Computed values

Task: estimate the PET-OMat-S (machine-learned potential) result for tetragonal MoCo (P4/mmm) (+2% (001) biaxial strain, out-of-plane dimension fixed).
Answer: energy relative to the unstrained cell 16.98 meV/atom and mean in-plane stress, positive in tension 10.05 GPa